Simulation summary

Within r2SCAN meta-GGA, Mg8Mn in I4/mmm is found to have a ρ_calc of 2.13 g/cm³. Within r2SCAN meta-GGA, the Ba-Pt-Ga compound BaPt5Ga2 in Immm, orthorhombic is found to have a magnitude of the Ga quadrupole coupling constant of 24.1 MHz and a highest NQR transition frequency for Ga of 13.9 MHz. A sheet of In2SeS in Imm2 (1 layer) was studied in r²SCAN+rVV10, where its surface ionization potential equals 6.42 eV. Within r2SCAN meta-GGA, the Sc-Ru-Al compound Sc6RuAl3 in P21/m, monoclinic is found to have a per-atom electron population of the occupied Sc(3d) states of 1.9, a centre of gravity of the occupied Sc 3d states with respect to the Fermi energy of -1.53 eV, a per-atom electron population of the occupied Ru(4d) states of 7.5, a centre of gravity of the occupied Ru 4d states with respect to the Fermi energy of -2.19 eV, a per-atom electron population of the occupied Al(3p) states of 2.6 and a centre of gravity of the occupied Al 3p states with respect to the Fermi energy of -2.24 eV. Sc3Cu2Au in P-3m1 was studied in r2SCAN meta-GGA, where its Sc–Cu nearest-neighbor distance equals 2.75 Å and its Sc–Au nearest-neighbor distance equals 2.85 Å. Within r²SCAN + SOC, Cd2HgSSe2 in Cmc21, orthorhombic (remark: The undoped crystal's own electrons and holes change the coefficient by 10 μV/K or more up to 10¹⁸ per cm³ at 600 K and up to 10¹⁹ at 900 K, and the second set's often at heavier doping and lower temperature too. Those values, of which some even have their sign reversed, hang on the gap, and on giving electrons and holes the same relaxation time. r2SCAN usually makes a gap too narrow. HSE06 gives these bands a gap of 1.11 eV) is found to have a n_i at 600 K of 2.6e+16 cm⁻³ and a n_i at 900 K of 4.2e+17 cm⁻³. the cesium cerium fluoride CsCeF5 in P21/c, monoclinic was studied in r2SCAN meta-GGA, where its hole effective mass at 3 degrees from the crystallographic c direction equals 4.9 m_e, its hole mass 3° off the bc-plane normal equals 16 m_e and its hole eff. mass (b direction) equals 48 m_e. Within MACE-MPA-0 (machine-learned potential), Ru2CoAl4 in R-3m (remark: without LO-TO splitting) is found to have a highest optical phonon frequency at Γ of 334 cm^-1. Within r2SCAN meta-GGA, the cobalt antimonide CoSb2 in Pnnm, orthorhombic is found to have a formation energy from the elements of -0.08 eV/atom. Experiment gives CoSb2 (P21/c) a formation enthalpy of -13 kcal/mol (single crystal, 298 K). Within r2SCAN meta-GGA, the (010) surface of HgCdTe2 in Pbam is found to have a surface formation energy of 0.19 J/m^2. Within r²SCAN+rVV10 with HSE06 band edges, a H interstitial in GeS7Sb4 in P21/m, monoclinic (at the chemical potential limit most favorable to the defect) is found to have a defect formation energy of the +1 charge state for E_F at the valence band edge of 0.21 eV and a defect formation energy of the -1 charge state for E_F at the valence band edge of 2.33 eV. Within r²SCAN+rVV10, monoclinic Ba2Bi2O5(011) with an α-Th(100) overlayer is found to have a shortest interatomic distance across the interface of 2.05 Å and an interface dipole Δ of 1.39 eV. the Y-Mg-Al compound YMgAl in P-62m, hexagonal was studied in HSE06 + SOC, where its σ_a/τ (undoped, 300 K) equals 47 ×10¹⁸ per Ω m s, its σ_a/τ (undoped, 600 K) equals 49 ×10¹⁸ per Ω m s, its σ_a/τ (undoped, 900 K) equals 53 ×10¹⁸ per Ω m s, its relaxation-time-normalized electrical conductivity of the undoped crystal parallel to the c axis at 300 K equals 140 ×10¹⁸ per Ω m s, its relaxation-time-normalized electrical conductivity of the undoped crystal parallel to the c axis at 600 K equals 140 ×10¹⁸ per Ω m s and its relaxation-time-normalized electrical conductivity of the undoped crystal parallel to the c axis at 900 K equals 130 ×10¹⁸ per Ω m s. Within r²SCAN+rVV10, the magnesium cadmium bromide Mg2CdBr6 in P-31m, trigonal is found to have an electron effective mass m* of 0.39 m_e. Within r²SCAN+rVV10, the molybdenum telluride MoTe2 in P-6m2, hexagonal ((0001) biaxial strain, ε = +2%) is found to have an energy relative to the unstrained structure of 9.247 meV per atom and a mean biaxial stress (tension positive) of 2.640 GPa. Within r2SCAN meta-GGA, spinel MnSc2Se4 is found to have an upper limit of the phonon spectrum of 301 cm^-1, an arithmetic mean of the phonon frequencies of 159 cm^-1, a Debye temperature from the mean phonon frequency of 305 K, a largest phonon band gap of 7 cm^-1, a zero-point vibrational energy (ZPVE) of 29.5 meV per atom and a heat capacity per unit mass at constant volume and 298 K of 0.358 J/g·K.